First-principles data

Within r²SCAN+rVV10, La3ZnO (No. 221) is found to have a bulk modulus B_0 of 69 GPa. Ag2CuAl (No. 47) was studied in PBEsol, where its bulk modulus B_0 equals 125 GPa. Within r2SCAN, Co3Ni (P63/mmc) is found to have a bulk modulus B_0 of 228 GPa. Within r2SCAN, MnCu (P4/mmm) is found to have a bulk modulus B_0 of 116 GPa. MgMnF4 (No. 14) was studied in r²SCAN+U, where its bulk modulus B_0 equals 97 GPa. Within r2SCAN, Ti5Mo2 (No. 166) is found to have a bulk modulus B_0 of 141 GPa. MgMnSe2 (No. 115) was studied in r²SCAN+rVV10, where its bulk modulus B_0 equals 52 GPa. BaAg2Bi2O6 (C2/m) was studied in r2SCAN, where its bulk modulus B_0 equals 69 GPa. Within SevenNet-l3i5 (machine-learned potential), ordered Zr0.25Ti0.75Si (No. 6) is found to have a bulk modulus B_0 of 147 GPa. Within r²SCAN+U, Ba3Cr2O7 (No. 2) is found to have a bulk modulus B_0 of 97 GPa. Within r²SCAN+U, FeCr2Ti3(PO4)6 (No. 1) is found to have a bulk modulus B_0 of 123 GPa. Dy6Mn23 (No. 225) was studied in r2SCAN, where its bulk modulus B_0 equals 68 GPa. Within PET-OMAD-S (machine-learned potential), ordered VSi0.25Ge0.75 (No. 146) is found to have a bulk modulus B_0 of 167 GPa. Sr6IrN (No. 12) was studied in r²SCAN+rVV10, where its bulk modulus B_0 equals 21 GPa. CaCu3Al2 (No. 65) was studied in r2SCAN, where its bulk modulus B_0 equals 94 GPa. CaCdC4N4S4 (No. 5) was studied in PBEsol, where its bulk modulus B_0 equals 11 GPa. Within PBEsol, Pd6Ge2Sb (No. 189) is found to have a bulk modulus B_0 of 166 GPa. CaYPt4Sn2 (No. 187) was studied in r2SCAN, where its bulk modulus B_0 equals 114 GPa. Sc2SiO4(CO3) (P-1) was studied in r2SCAN, where its bulk modulus B_0 equals 152 GPa. Within r²SCAN+rVV10, NiPdP4 (No. 2) is found to have a bulk modulus B_0 of 124 GPa. Within r2SCAN, K3InC12O12F18 (P-3) is found to have a bulk modulus B_0 of 10 GPa. Zn2SnSeSCl4 (No. 25) was studied in r²SCAN+rVV10, where its bulk modulus B_0 equals 23 GPa. Within r²SCAN+rVV10, In4SnS8 (No. 160) is found to have a bulk modulus B_0 of 59 GPa. C14H20Cl2N2Na2O7S2 (No. 5) was studied in r²SCAN+rVV10, where its bulk modulus B_0 equals 17 GPa.